Simulation summary

## In7GaO12 (C2/c, monoclinic), In diffusion via vacancies, ion charge: 3, path: the easiest
HSE06 on a learned potential's paths results
migration barrier by its own sites alone: 2.14 eV